When LaIrPtAl5 (Imm2) is calculated with r2SCAN, the resistivity × MFP, worst axis is 24.5 ×10⁻¹⁶ Ω m².